At the r2SCAN level, In12Sn6Bi [R-3m] shows a V/N of 29.0 Å^3/atom.
According to HSE06, EuNb8O14 [Pbam] has a computed minimum direct energy gap of 0.92 eV.
At the r2SCAN level, EuRuRhGe2 [I-4m2] shows an average atomic basin volume of europium from Bader analysis of 18.9 Å³, an average atomic basin volume of ruthenium from Bader analysis of 19.1 Å³, an average atomic basin volume of rhodium from Bader analysis of 19.1 Å³ and an average atomic basin volume of germanium from Bader analysis of 17.6 Å³.
According to r2SCAN with HSE06 band edges, Al substituting for Hf in RbHfF5 [Cmce] has an emission bandwidth at 300 K for electron capture by a center of charge 0 of 1.00 eV.
According to r2SCAN, Sr3Ir4Ga2 [C2/m] has a bare plasma frequency ω_pl of 2.24 eV, an rms electron group velocity at E_F of 3.51 ×10⁵ m/s, a ρ_0λ product of 39.2 ×10⁻¹⁶ Ω m², an ω_p,min of 1.30 eV, a ħω_p (max) of 2.78 eV and a product of resistivity and electron mean free path along the most favourable axis of 26.1 ×10⁻¹⁶ Ω m².
According to r2SCAN+rVV10, La4Sb2N2S [C2/m] has an electric field gradient (EFG) V_zz at antimony nuclei of 47.1 ×10²¹ V/m², an asymmetry parameter of the electric field gradient at Sb of 0.06, an abs(C_Q) for Sb of 618 MHz, a highest nuclear quadrupole resonance frequency of antimony of 185 MHz, an electric field gradient (EFG) V_zz at nitrogen nuclei of -1.27 ×10²¹ V/m² and an asymmetry parameter of the electric field gradient at N of 0.83.
According to BEEF-vdW, AlB2-type LuB2 [P6/mmm] has an E_form of -0.67 eV atom⁻¹.
At the BLYP level, V3Ir2 [P4/mmm] shows a density of states N(E) averaged over approximately E_F ± 0.2 eV of 1.111 states/eV per atom.
According to r2SCAN+U shifted to the HSE06 gap, SrGa2UBr8 [P2/m] has a computed blueshift of the absorption onset from the bandgap of 0.12 eV, an E_onset (direct absorption, α = 10/μm) of 4.44 eV, an α_dir(589 nm) of 0.00 per μm and an ideal solar cell efficiency for a 0.5 μm thick absorber with direct absorption only of 16.7 %.
According to r2SCAN, YbPd [Pnma] has an average atomic basin volume of ytterbium from Bader analysis of 17.1 Å³ and an average atomic basin volume of palladium from Bader analysis of 27.0 Å³.
At the r2SCAN+rVV10 level, AgSn3Te4 [I4/mmm] shows an imaginary dielectric function ε_2 (interband only) at 0.5 eV of 46, an imaginary dielectric function ε_2 (interband only) at 0.75 eV of 19, an imaginary dielectric function ε_2 (interband only) at 1 eV of 17, an imaginary dielectric function ε_2 (interband only) at 1.25 eV of 32, an imaginary dielectric function ε_2 (interband only) at 1.5 eV of 41 and an imaginary dielectric function ε_2 (interband only) at 2 eV of 36.
According to r2SCAN+rVV10, Ra2PoF2 [I4/mmm] has an energy above the convex hull of 0.0 meV atom⁻¹, a cohesive energy E_c of 4.71 eV atom⁻¹, a calculated density of 7.85 g cm⁻³ and a heat of formation with spin-orbit effects included of -3.161 eV atom⁻¹.
According to r2SCAN+rVV10, Tl3Tb2HoSe6 [C2/m] has an effective mass of holes along c* of 0.16 m₀, a b-axis hole effective mass of 0.44 m₀ and a hole mass along the a-axis of 0.44 m₀.
At the r2SCAN+rVV10 with HSE06 band edges level, antisite Si on the Cu sublattice in Cu2SiTe3 [Cc] (4a site at x = 0.01, y = 0.25, z = 0.5, growth conditions giving the lowest defect formation energy) shows a defect formation enthalpy with the Fermi energy at midgap of 2.15 eV.
At the r2SCAN level, amorphous Co-Zr-B (7 at.% Zr and 6 at.% B, balance Co) (remark: a learned potential made the glass; some cells are partly ordered) shows a mass density (ρ) of 8.53 g cm⁻³.
According to r2SCAN, NaVTcS3 [P-1] has a hole effective mass along a direction 10° from [10−1] of 1.4 m₀, a valence-band hole effective mass at an angle of 28° to a of 4.4 m₀ and an effective mass of holes at 5° to the ac-plane normal of 11 m₀.
At the HSE06 level, SrNbSi2O7 [C2] shows a largest magnitude of the magnetisation integrated over one Nb-centred atomic sphere of 0.47 μ_B.
At the r2SCAN level, Y6PtIn2 [P-62m] shows an average atomic basin volume of yttrium from Bader analysis of 20.8 Å³, an average atomic basin volume of platinum from Bader analysis of 41.0 Å³ and an average atomic basin volume of indium from Bader analysis of 44.5 Å³.
According to PBEsol+SOC, TaIr [P4/mmm] (remark: without LO-TO splitting) has a highest optical phonon frequency at Γ of 178 cm⁻¹.
According to r2SCAN+rVV10 shifted to the HSE06 gap, Ba3Al3As5 [R-3c] has a computed blueshift of the absorption onset from the bandgap of 0.10 eV, an E_onset (direct absorption, α = 10/μm) of 2.53 eV, an α_dir(589 nm) of 1.3 per μm and an ideal solar cell efficiency for a 0.5 μm thick absorber with direct absorption only of 20.5 %.
According to r2SCAN, PbSn2O4 [P42/mbc] has an E_form of -1.18 eV atom⁻¹.
According to r2SCAN+U, Ta3VO8 [Cm] has an average atomic basin volume of tantalum from Bader analysis of 9.9 Å³, an average atomic basin volume of vanadium from Bader analysis of 9.7 Å³ and an average atomic basin volume of oxygen from Bader analysis of 14.4 Å³.
According to r2SCAN, LaCu3O4 [Pm-3n] has a V/N of 11.9 Å^3/atom.
At the HSE06, of the electrons alone, at long wavelengths level, Ca5Mg4V6O24 [I4122] shows a refractive index of 1.822 and a double refraction of 0.028.
At the HSE06 + SOC level, n-type carriers in scheelite-type barium molybdate [I41/a] shows a thermopower at 300 K for a doping level of 1e+18 cm⁻³ of -693 μV/K, a thermopower at 300 K for a doping level of 1e+19 cm⁻³ of -495 μV/K, a thermopower at 300 K for a doping level of 1e+20 cm⁻³ of -302 μV/K and a thermopower at 300 K for a doping level of 1e+21 cm⁻³ of -138 μV/K.
At the r2SCAN+rVV10 level, MgHSe [C2/m] shows an electron effective mass m* of 0.34 m₀.
At the PBEsol level, the MoRh2 (001) surface [Pnma] (film thickness 4.1 Å) shows a surface formation energy of 3.09 J m⁻².
According to r2SCAN+rVV10, FeGeAsO [P4/nmm] has a bare plasma frequency ω_pl of 4.28 eV, an rms electron group velocity at E_F of 7.07 ×10⁵ m/s, a ρ_0λ product of 23.8 ×10⁻¹⁶ Ω m², an ω_p,min of 0.46 eV, a ħω_p (max) of 5.23 eV and a product of resistivity and electron mean free path along the most favourable axis of 16.0 ×10⁻¹⁶ Ω m².
According to r2SCAN, WRh5 [Amm2] has a W-5d N(E_F) per eV per W atom of 0.41 and a Rh-4d N(E_F) per eV per Rh atom of 0.99.
At the r2SCAN + SOC level, Cu6FeGeSe8 [F-43m] shows a m_orb(Cu) for M ∥ a of 0.007 μ_B and a m_orb(Fe) for M ∥ a of 0.063 μ_B.
At the r2SCAN level, Li on Ga's site next to Li on Ga's site in beta-Ga2O3 [C2/m] (remark: Li_Ga–Li_Ga(-4) may not be converged) shows a relative energy of the most stable configuration found at 4.34 Å separation (q = -4, closest pair set to zero) of -0.12 eV.
According to r2SCAN+rVV10, TiP2Se6 [Fdd2] has a B/G of 2.22, a P-wave velocity V_P of 2.33 km s⁻¹, a shear sound velocity of 1.24 km s⁻¹, a v_m of 1.38 km s⁻¹, a θ_Debye of 136 K and a minimum phonon thermal conductivity of 0.29 W/mK.